* YbO(OH) (ytterbium oxyhydroxide) (No. 62): r2SCAN meta-GGA energy above the ground-state hull 27 meV per atom, cohesive energy 5.08 eV atom⁻¹, crystallographic density Dx 7.44 g/cm^3, heat of formation with spin-orbit effects included -2.596 eV atom⁻¹
* Br6 Mg1 Pa1 (No. 12): r2SCAN+rVV10 energy above the ground-state hull 42 meV per atom, cohesive energy 3.85 eV atom⁻¹, crystallographic density Dx 4.79 g/cm^3, heat of formation with spin-orbit effects included -1.649 eV atom⁻¹
* Ir1 O4 Sr1 (No. 36): r2SCAN meta-GGA energy above the ground-state hull 64 meV per atom, cohesive energy 4.95 eV atom⁻¹, crystallographic density Dx 7.19 g/cm^3, heat of formation with spin-orbit effects included -1.587 eV atom⁻¹
* La7 Sb1 Se5 (No. 63): r2SCAN+rVV10 energy above the ground-state hull 41 meV per atom, cohesive energy 5.49 eV atom⁻¹, crystallographic density Dx 6.36 g/cm^3, heat of formation with spin-orbit effects included -1.961 eV atom⁻¹
* NaInGa2Cl8 (P-3): r2SCAN+rVV10 energy above the ground-state hull 5 meV per atom, cohesive energy 3.19 eV atom⁻¹, crystallographic density Dx 2.94 g/cm^3
* MnCmGeO5 (No. 2): r2SCAN+U energy above the ground-state hull 0.0 meV per atom, crystallographic density Dx 7.66 g/cm^3, total magnetization 3 μB per formula unit, heat of formation with spin-orbit effects included -2.540 eV atom⁻¹
* Br4 Cs2 I2 Mn1 (No. 139): r2SCAN+U+rVV10 energy above the ground-state hull 109 meV per atom, crystallographic density Dx 4.67 g/cm^3, heat of formation with spin-orbit effects included -1.275 eV atom⁻¹
* Dy1 Ho1 Na2 S4 (No. 10): r2SCAN meta-GGA (remark: 4f levels left out) energy above the ground-state hull 0.0 meV per atom, crystallographic density Dx 4.64 g/cm^3
* Al2 Br2 I6 Mn1 (No. 12): r2SCAN+U+rVV10 energy above the ground-state hull 4 meV per atom, crystallographic density Dx 4.12 g/cm^3, heat of formation with spin-orbit effects included -0.874 eV atom⁻¹
* As1 Cl2 Rh1 (No. 156): r2SCAN+rVV10 energy above the ground-state hull 1 meV per atom, cohesive energy 3.69 eV atom⁻¹, crystallographic density Dx 4.82 g/cm^3
* Cl6 H5 O2 Sb1 (No. 15): r2SCAN+rVV10 energy above the ground-state hull 0.0 meV per atom, cohesive energy 3.00 eV atom⁻¹, crystallographic density Dx 2.57 g/cm^3, heat of formation with spin-orbit effects included -1.000 eV atom⁻¹
* CuFeCr2O7 (P1): r2SCAN+U energy above the ground-state hull 91 meV per atom, crystallographic density Dx 4.31 g/cm^3
* In1 Mg2 O6 Sb1 (No. 146): r2SCAN meta-GGA energy above the ground-state hull 0.0 meV per atom, cohesive energy 4.79 eV atom⁻¹, crystallographic density Dx 5.65 g/cm^3, heat of formation with spin-orbit effects included -2.242 eV atom⁻¹; vs lab value: In1 Mg2 O6 Sb1 (rhombohedral Mg3TeO6 type, R-3): density = 5.43 g/cm³ (X-ray density)
* Cs1 Gd1 Te4 (No. 125): r2SCAN+rVV10 energy above the ground-state hull 0.0 meV per atom, cohesive energy 3.64 eV atom⁻¹, crystallographic density Dx 5.96 g/cm^3, heat of formation with spin-orbit effects included -1.121 eV atom⁻¹
* O2 Pb1 S2 Sr1 Zn2 (No. 156): r2SCAN meta-GGA energy above the ground-state hull 41 meV per atom, cohesive energy 3.96 eV atom⁻¹, crystallographic density Dx 5.62 g/cm^3, heat of formation with spin-orbit effects included -1.529 eV atom⁻¹
* Hg1 Mg1 S2 (No. 26): r2SCAN meta-GGA energy above the ground-state hull 35 meV per atom, cohesive energy 2.94 eV atom⁻¹, crystallographic density Dx 4.94 g/cm^3, heat of formation with spin-orbit effects included -0.930 eV atom⁻¹
* C10H8CaF4O6 (No. 15): r2SCAN+rVV10 energy above the ground-state hull 318 meV per atom, cohesive energy 5.01 eV atom⁻¹, crystallographic density Dx 1.66 g/cm^3
* Cr1 O13 Pb4 Sb3 (No. 160): r2SCAN+U energy above the ground-state hull 0.0 meV per atom, crystallographic density Dx 8.38 g/cm^3, heat of formation with spin-orbit effects included -1.636 eV atom⁻¹
* F6 Fr2 Tc1 (No. 164): r2SCAN meta-GGA energy above the ground-state hull 0.0 meV per atom, crystallographic density Dx 6.07 g/cm^3, heat of formation with spin-orbit effects included -2.844 eV atom⁻¹
* Br8 Cr1 K3 Na3 (No. 12): r2SCAN+U+rVV10 energy above the ground-state hull 29 meV per atom, crystallographic density Dx 3.14 g/cm^3
* Ag2 Li1 Pa1 S4 (No. 10): r2SCAN meta-GGA energy above the ground-state hull 22 meV per atom, cohesive energy 4.30 eV atom⁻¹, crystallographic density Dx 5.98 g/cm^3, heat of formation with spin-orbit effects included -1.116 eV atom⁻¹
* As2 Cd1 K2 Mg1 (No. 115): r2SCAN+rVV10 energy above the ground-state hull 0.0 meV per atom, cohesive energy 2.56 eV atom⁻¹, crystallographic density Dx 3.80 g/cm^3
* C13H10BrN3O3 (No. 2): r2SCAN+rVV10 energy above the ground-state hull 274 meV per atom, cohesive energy 5.12 eV atom⁻¹, crystallographic density Dx 1.90 g/cm^3
* Rb3AuPb4 (Pmmn): r2SCAN meta-GGA energy above the ground-state hull 0.0 meV per atom, cohesive energy 2.48 eV atom⁻¹, crystallographic density Dx 6.41 g/cm^3, heat of formation with spin-orbit effects included -0.380 eV atom⁻¹